{"compound": "Fr₂AgCmF₆", "space_group": "Fm3̄m, no. 225", "method": "r2SCAN", "energy above hull (E_hull) [meV/atom]": 26, "mass per unit volume [g/cm3]": 7.21, "net magnetisation [μB per formula unit]": 7, "formation energy with SOC [eV/atom]": -3.045}
{"compound": "ZnMnTe₂", "space_group": "P4̄m2, no. 115", "method": "r²SCAN+rVV10", "vibrational free energy at 50 K [meV/atom]": 22, "vibrational free energy at 100 K [meV/atom]": 15, "vibrational free energy at 200 K [meV/atom]": -11, "vibrational free energy at 298 K [meV/atom]": -49, "vibrational free energy at 600 K [meV/atom]": -210, "vibrational free energy at 1000 K [meV/atom]": -483}
{"compound": "Ti₃MoCo₂", "system": "(101)-oriented film, thickness ≈ 9 Å, indexed as {310} in the underlying cubic cell", "method": "PBEsol", "unit-cell edge length a [Å]": 3.022, "b-axis lattice constant [Å]": 9.397, "mean nearest-neighbor separation [Å]": 2.460, "thickness d from the bottommost to the topmost atom [Å]": 7.295}
{"compound": "TiTaNbRh", "space_group": "F4̄3m, no. 216", "method": "MACE-MPA-0 (machine-learned potential)", "polycrystalline longitudinal sound velocity [km s⁻¹]": 5.558, "transverse elastic wave velocity in the polycrystal [km s⁻¹]": 2.469, "elastic Debye temperature θ_D [K]": 325.9}
{"compound": "TiCoCu4", "space_group": "F-43m", "system": "on the lattice of ZrCoCu4", "method": "MS1", "density of states within about 0.2 eV of the Fermi energy [states/eV per atom]": 0.663, "degree of spin polarisation around E_F [%]": -15.00, "largest local spin magnetic moment μ_spin [Bohr magnetons]": 1.840}
{"compound": "AmAgZnP₂", "space_group": "P3m1, no. 156", "method": "r2SCAN", "real part of the relative permittivity at 633 nm": 8.5, "imaginary part of the dielectric constant at a wavelength of 633 nm": 6.6}
{"compound": "Ca₅Pt₄Au", "space_group": "P4/mmm, no. 123", "method": "r2SCAN", "C11 [GPa]": 112, "C12 [GPa]": 56.0, "C13 [GPa]": 52.5, "C33 [GPa]": 107, "C44 [GPa]": 35.3, "C66 [GPa]": 35.8}
{"compound": "ZnGeTeO₆", "space_group": "P312, no. 149", "method": "HSE06", "theoretical E_gap [eV]": 4.06}
{"compound": "Y9ScB14O3", "space_group": "P3m1", "method": "r2SCAN", "E_f [eV/atom]": -1.20}
{"compound": "Li₂TiF₆ (lithium hexafluorotitanate)", "space_group": "P4₂/mnm, no. 136", "system": "positive charge carriers (holes)", "method": "HSE06 + SOC", "maximum power factor per unit relaxation time (PF/τ) at 300 K [×10¹⁰ W/(m K² s)]": 6.4, "maximum power factor per unit relaxation time (PF/τ) at 600 K [×10¹⁰ W/(m K² s)]": 15, "maximum power factor per unit relaxation time (PF/τ) at 900 K [×10¹⁰ W/(m K² s)]": 19}
{"compound": "V₃MoO₆", "space_group": "R3, no. 146", "system": "(0001) slab, terminated by V over 3 O and Mo and, on the other side, terminated by V over 3 O and V", "method": "r²SCAN+U", "surface energy γ̄ (mean of top and bottom surfaces) [J/m²]": 1.51, "isotropic part of the mean tensile surface stress [N/m]": -1.6}
{"compound": "VB₃", "space_group": "C2/m, no. 12", "method": "r2SCAN", "B–B nearest-neighbor distance [Å]": 1.73, "V–B nearest-neighbor distance [Å]": 2.12}
{"compound": "RbPN₂", "space_group": "Fd3̄m, no. 227", "method": "rVV10", "E_f [eV/atom]": -0.51}
{"compound": "Ba₂Au₃GaGe₄", "space_group": "P4̄m2, no. 115", "method": "r2SCAN", "magnitude of the Ga quadrupole coupling constant [MHz]": 21.5, "position of the highest-frequency peak in the gallium NQR spectrum [MHz]": 10.8}
{"compound": "USb", "space_group": "Pm-3m", "method": "LDA", "density of states within about 0.4 eV of the Fermi energy [states/eV per atom]": 2.809, "degree of spin polarisation around E_F [%]": 70.66, "largest local spin magnetic moment μ_spin [Bohr magnetons]": 2.157, "measured": "USb (rock-salt, Fm-3m): ordered moment = 2.82 μB (for U, neutron scattering)"}
{"compound": "Cr₅Ta₃N₄", "space_group": "P4mm, no. 99", "method": "r2SCAN", "N(E_F) including spin-orbit coupling [per eV per atom]": 0.27, "SOC-corrected cohesive energy [eV/atom]": 5.68}
{"compound": "Zr2AgAl", "space_group": "P4/mmm", "system": "+1.5% uniaxial strain along [110]", "method": "r2SCAN", "unit-cell edge length a [Å]": 3.084, "c lattice constant [Å]": 8.189, "mass per unit volume [g/cm3]": 6.766, "mean nearest-neighbor separation [Å]": 2.963, "shortest Ag–neighbor distance in the first coordination shell [Å]": 3.005, "maximum distance from Ag to its first-shell neighbors [Å]": 3.084}
{"compound": "ScTi₂B₆", "space_group": "P6/mmm, no. 191", "method": "WC", "density of states within about 0.2 eV of the Fermi energy [states/eV per atom]": 0.194}
{"compound": "V₆MoRh", "space_group": "Cmmm, no. 65", "method": "SevenNet-l3i5 (machine-learned potential)", "lowest optical-branch frequency at the BZ center (negative for an imaginary mode) [1/cm]": 83.87}
{"compound": "Ga₆Te₂Se₃S", "space_group": "Cm, no. 8", "system": "2D form, 2L", "method": "r²SCAN+D3(BJ)", "cleaving energy [J/m²]": 0.29}
{"compound": "Nb₃CoAl₃Si₂", "space_group": "P6̄2m, no. 189", "method": "MACE-MPA-0 (machine-learned potential)", "remark": "without LO-TO splitting", "highest optical phonon frequency at Γ [1/cm]": 389}
{"compound": "Ca3Sn13", "space_group": "Amm2", "method": "r2SCAN", "N(E_F) including spin-orbit coupling [per eV per atom]": 0.40}
{"compound": "LiSrAlF6", "space_group": "P-31c", "method": "r2SCAN", "ω_LO,max [1/cm]": 709}
{"compound": "MgCdC₃", "space_group": "P2/m, no. 10", "system": "1/1 SL", "method": "HSEsol", "theoretical E_gap [eV]": 0.56}